Computed values

G₀W₀@r2SCAN gives Zr2Nb2Rh (I4/mmm) a lifetime of electrons at 2 eV by G0W0 of 6.5 fs, an inelastic mean free path of electrons at 2 eV by G0W0 of 2.1 nm, an inelastic mean free path of electrons at 5 eV by G0W0 of 0.5 nm, a lifetime of holes at 2 eV by G0W0 of 3.9 fs and an inelastic mean free path of holes at 2 eV by G0W0 of 1.2 nm.